Simulation summary

* Pb4SSe3 (P4/mmm), neutral Se vacancy (site 1 of 2), 32-atom cell: r2SCAN mean outward NN displacement Δr around the defect -0.108 Å, greatest distance moved by any host atom 0.399 Å
* CsKCdSn (Amm2, orthorhombic), neutral Sn monovacancy (VSn) (site 1 of 2), 32-atom cell: r2SCAN mean outward NN displacement Δr around the defect -0.134 Å, greatest distance moved by any host atom 0.337 Å
* GaAlAsSb (P-4m2, tetragonal), neutral Ga monovacancy (VGa), 32-atom cell: r2SCAN mean outward NN displacement Δr around the defect -0.223 Å, greatest distance moved by any host atom 0.335 Å
* RuCo<sub>2</sub>PtAl<sub>4</sub> (Cmmm, orthorhombic), neutral Pt-on-Ru antisite (PtRu), 32-atom cell: r2SCAN mean outward NN displacement Δr around the defect 0.060 Å, greatest distance moved by any host atom 0.061 Å
* TaIr<sub>5</sub> (Cmmm, orthorhombic), neutral Ir-on-Ta antisite (IrTa), 36-atom cell: r2SCAN mean outward NN displacement Δr around the defect -0.005 Å, greatest distance moved by any host atom 0.035 Å
* CaPd<sub>2</sub>Ag<sub>4</sub> (I4/mmm, tetragonal), neutral Ag-on-Pd antisite (AgPd), 28-atom cell: r2SCAN mean outward NN displacement Δr around the defect 0.019 Å, greatest distance moved by any host atom 0.024 Å
* HfZr4MoN6 (Pm), neutral N vacancy (next to 1 Hf and 5 Zr), 24-atom cell: r2SCAN mean outward NN displacement Δr around the defect 0.041 Å, greatest distance moved by any host atom 0.075 Å
* TiMo<sub>2</sub>NbC<sub>4</sub> (P-1, triclinic), neutral Nb monovacancy (VNb), 32-atom cell: r2SCAN mean outward NN displacement Δr around the defect 0.013 Å, greatest distance moved by any host atom 0.275 Å
* CaPt<sub>4</sub>Si<sub>2</sub> (P4<sub>2</sub>/mnm, tetragonal), neutral Pt monovacancy (VPt), 28-atom cell: r2SCAN mean outward NN displacement Δr around the defect -0.040 Å, greatest distance moved by any host atom 0.142 Å